1. Au₂YSi₂ (I4/mmm, no. 139): DFT (LDA) conventional cell volume (10 atoms) 176.9 Å³
2. Ag₂LaGeSb (P4/nmm, no. 129): DFT-PBEsol cell volume V 224.3 Å³, number of formula units Z 2
3. Fr2BeSe2 (C2/m): r2SCAN+rVV10 volume of the unit cell 786.8 Å³, number of formula units Z 4
4. CoMoTi (Ima2, no. 46): DFT-r2SCAN unit cell volume (12 atoms) 167.8 Å³
5. MgGeN₂ (R3̄m, no. 166): PET-OMat-S (machine-learned potential) cell volume (hexagonal axes, Z = 3) 116.5 Å³
6. BaMgSbH (P4/nmm): WC volume of the conventional unit cell (8 atoms) 195.9 Å³
7. Ti₃SbH (Pm3̄m, no. 221): DFT-PBEsol unit cell volume (5 atoms) 69.25 Å³, volume per atom 13.85 Å³
8. PtTiS₂Se₂ (P3̄m1, no. 164): r2SCAN+rVV10 unit cell volume (6 atoms) 125.0 Å³, volume per atom 20.83 Å³